compound & symmetry & theory & remark & ΔE$_{f}$ [eV per atom] \\
\hline
Ti2IrGe2 & P4/mbm & SCAN & doubtful: it includes the strain energy of another functional's geometry & -0.77 \\
K3Mg2Cl6F & I4/mmm & r2SCAN+rVV10 & - & -2.46 \\
Sr27O26Te & Fm-3m & DFT-r2SCAN & - & -2.86 \\
SrTe$_{3}$ & P-42$_{1}$m & AM05 & - & -0.87 \\
orthorhombic AgSr2N & Cmcm & DFT-r2SCAN & - & -0.53 \\
Ba3ZnS4 & R-3c & DFT-HSE06 & - & -1.94 \\
MgAl$_{2}$SnAs$_{4}$ & I-42m & DFT-PBEsol & - & -0.34 \\
C14H12F2N4O4 & Cc & r2SCAN+rVV10 & - & -0.36 \\